DFT results

Calculations on Ge5C3 (P3m1) with GFN1-xTB (tight binding) (remark: doubtful: this method may have relaxed the cell to another structure than the given one) yield a volume of the conventional unit cell (8 atoms) of 138.7 Å³.

Calculations on ordered Mg1.5Zn0.5SiO4 (R-3m, #166) with r2SCAN yield a volume of the conventional unit cell (hexagonal axes) of 396.1 Å³, a number of atoms in the cell of 42 and a volume per atom of 9.431 Å³.

Calculations on InGaNAs (P3m1, #156) with PBE yield a volume of the conventional unit cell of 78.84 Å³ and a number of formula units Z of 1.

Calculations on ordered Mg0.5Zn0.5Te0.75Se0.25 (Pm, #6) with r2SCAN yield a volume of the conventional unit cell (16 atoms) of 469.5 Å³.

With r²SCAN+rVV10, we obtain for TlAuTe2 (P4/mbm) a volume of the conventional unit cell of 252.3 Å³ and a number of atoms in the cell of 8.

Calculations on ordered Sn0.5Ge0.5S (P4/mmm, #123) with PBEsol yield a volume of the conventional unit cell (4 atoms) of 85.59 Å³.

With r2SCAN, we obtain for hexagonal Dy2O3 a volume of the conventional unit cell of 67.25 Å³ and a number of formula units Z of 1.

With r2SCAN, we obtain for Cs5PuO6 (C2/m, #12) a volume of the conventional unit cell (24 atoms) of 564.5 Å³.

With r2SCAN, we obtain for La2Sn2O7 (P-1, #2) a volume of the conventional unit cell (Z = 4) of 649.9 Å³.

With PBEsol, we obtain for InGaZnO4 (R3m, #160) a volume of the conventional unit cell (hexagonal axes) of 244.6 Å³ and a number of formula units Z of 3.

Calculations on TlSO3F (P-1, #2) with rev-vdW-DF2 yield a volume of the conventional unit cell (Z = 2) of 197.4 Å³.

With r2SCAN, we obtain for TaPd2Zn (P4/mmm, #123) a volume of the conventional unit cell (4 atoms) of 59.92 Å³.

With rVV10, we obtain for ZrSnS3Se (P3m1) a volume of the conventional unit cell (Z = 1) of 145.6 Å³.

Calculations on W3Mo2Ru3 (Pm, #6) with r2SCAN yield a volume of the conventional unit cell of 121.0 Å³ and a number of formula units Z of 1.

Calculations on ordered BiSb2O4Br0.5Cl0.5 (I4/mmm, #139) with SevenNet-l3i5 (machine-learned potential) yield a volume of the conventional unit cell (32 atoms) of 543.9 Å³.

Calculations on La2CuAuZn4Ge2 (Amm2) with PET-MAD-S 1.6 (machine-learned potential) yield a volume of the conventional unit cell of 387.6 Å³, a number of atoms in the cell of 20 and a volume per atom of 19.38 Å³.

Calculations on Ba2PdSi3 (Fmmm, #69) with r2SCAN yield a volume of the conventional unit cell (48 atoms) of 1234 Å³.

With PET-MAD-S 1.6 (machine-learned potential), we obtain for W4MoCAs4 (P3m1) a volume of the conventional unit cell of 147.7 Å³ and a number of formula units Z of 1.

With r2SCAN, we obtain for Mn2Co2NiSb2 (Pmn21) a volume of the conventional unit cell of 208.0 Å³ and a number of atoms in the cell of 14.

Calculations on ordered AlP0.25As0.75 (Amm2, #38) with PBEsol yield a volume of the conventional unit cell of 356.5 Å³, a number of atoms in the cell of 16 and a volume per atom of 22.28 Å³.

With rigid-ion Morse (force field), we obtain for Sn3GeO8 (Pmmm) a volume of the conventional unit cell of 135.8 Å³ and a number of formula units Z of 1.

With PET-OMAD-S (machine-learned potential), we obtain for Sc3GaN4 (Cmmm, #65) a volume of the conventional unit cell of 171.9 Å³ and a number of formula units Z of 2.

With optB88-vdW, we obtain for HfReSe2Te2 (P-6m2, #187) a volume of the conventional unit cell (Z = 1) of 154.0 Å³.

With r2SCAN, we obtain for Zr5Sn3C (P63/mcm, #193) a volume of the conventional unit cell of 364.3 Å³, a number of atoms in the cell of 18 and a volume per atom of 20.24 Å³.